We ran r2SCAN+rVV10 with HSE06 band edges on tetragonal GeO2 (100) on top of monoclinic Bi2Se3O10 (11-1) and found that its valence band offset (GeO2 relative to Bi2Se3O10) is -0.776 eV and its conduction band offset (GeO2 relative to Bi2Se3O10) is -1.72 eV.
When chalcopyrite MgGeAs2 (100) on top of trigonal PtS2 (0001) is calculated with r2SCAN+rVV10 with HSE06 band edges, the valence band offset (MgGeAs2 relative to PtS2) is -0.11 eV and the conduction band offset (MgGeAs2 relative to PtS2) is 0.20 eV.
When I-42d MgGeAs2(110) on I-42d MgGeP2(110) is calculated with r2SCAN+rVV10 with HSE06 band edges (remark: not checked against measurements), the valence band offset (MgGeAs2 relative to MgGeP2) is 0.50 eV and the conduction band offset (MgGeAs2 relative to MgGeP2) is -0.07 eV.
When monoclinic Nb2O5 (100) on top of tetragonal SnO2 (101) is calculated with r2SCAN+rVV10 with HSE06 band edges, the valence band offset (Nb2O5 relative to SnO2) is 0.00 eV and the conduction band offset (Nb2O5 relative to SnO2) is 1.25 eV.
When F-43m ScAuSn(100) on Pm-3m BaSnO3(100) is calculated with r2SCAN+rVV10 with HSE06 band edges, the valence band offset (ScAuSn relative to BaSnO3) is 3.46 eV and the conduction band offset (ScAuSn relative to BaSnO3) is 1.03 eV.
When tetragonal Cu2CdSiTe4 (001) on top of tetragonal Cu2HgSiTe4 (001) is calculated with r2SCAN+rVV10 with HSE06 band edges, the valence band offset (Cu2CdSiTe4 relative to Cu2HgSiTe4) is -0.0678 eV and the conduction band offset (Cu2CdSiTe4 relative to Cu2HgSiTe4) is 0.378 eV.
We ran r2SCAN+rVV10 with HSE06 band edges on P42/mnm TiO2(100) on F-43m GaN(100) and found that its valence band offset (TiO2 relative to GaN) is -0.24 eV and its conduction band offset (TiO2 relative to GaN) is 0.13 eV. Experiment gives the interface of GaN with TiO2 a valence band offset of 0.09 eV (GaN's edge is the higher, oxidised Ti film, XPS) and a conduction band offset of 0.34 eV (GaN's edge is the higher, oxidised Ti film, XPS).
We ran r2SCAN+rVV10 with HSE06 band edges on P42/nmc ZrO2(100) on P42/mnm MgF2(100), fit 2 and found that its valence band offset (ZrO2 relative to MgF2) is 2.51 eV and its conduction band offset (ZrO2 relative to MgF2) is -1.43 eV.
When hexagonal ZnO (10-10) on top of monoclinic AlNbO4 (001) is calculated with r2SCAN+rVV10 with HSE06 band edges, the valence band offset (ZnO relative to AlNbO4) is 1.19 eV and the conduction band offset (ZnO relative to AlNbO4) is -1.40 eV.
We ran r2SCAN+rVV10 with HSE06 band edges on trigonal La2O3 (0001) on top of hexagonal InGaO3 (10-10), lattice match 2 and found that its valence band offset (La2O3 relative to InGaO3) is 0.122 eV and its conduction band offset (La2O3 relative to InGaO3) is 2.10 eV.
We ran r2SCAN+rVV10 with HSE06 band edges on orthorhombic InVO4 (001) on top of cubic InP (110) and found that its valence band offset (InVO4 relative to InP) is -2.09 eV and its conduction band offset (InVO4 relative to InP) is 1.18 eV.
We ran r2SCAN+rVV10 with HSE06 band edges on P-4m2 Si3Ge(112) [diamond structure (110)] on Cmcm InBr(110) and found that its valence band offset (Si3Ge relative to InBr) is -0.179 eV and its conduction band offset (Si3Ge relative to InBr) is -0.660 eV.